Computed values

1. Cu3NbTeSe3 (#160): GW (G₀W₀@r²SCAN) QP weight at the VBM 0.73, QP renormalization factor Z_CBM 0.74
2. ordered CuBSe1.5S0.5 (#5): GW (G₀W₀@r²SCAN) QP weight at the VBM 0.75, QP renormalization factor Z_CBM 0.79